Computed values

* BeCdSn2As4 (I-42m), at 300 K: r2SCAN+rVV10 κ_ph 14 W m⁻¹ K⁻¹, κ_lat without phonon-isotope scattering 14 W m⁻¹ K⁻¹, lattice thermal conductivity of a polycrystal with 100 nm grains 5.4 W m⁻¹ K⁻¹, phonon thermal diffusivity 9.1 mm²/s, volumetric heat capacity at constant volume 1.53 MJ/(m³ K), heat-capacity-weighted phonon–phonon linewidth in per cent of frequency 0.54
* Ca2ZnAs2 (Cmc21), at 300 K: DFT (r2SCAN) κ_ph 2.4 W m⁻¹ K⁻¹, κ_lat without phonon-isotope scattering 2.5 W m⁻¹ K⁻¹, lattice thermal conductivity of a polycrystal with 100 nm grains 1.8 W m⁻¹ K⁻¹, phonon thermal diffusivity 1.5 mm²/s, volumetric heat capacity at constant volume 1.66 MJ/(m³ K), heat-capacity-weighted phonon–phonon linewidth in per cent of frequency 1.7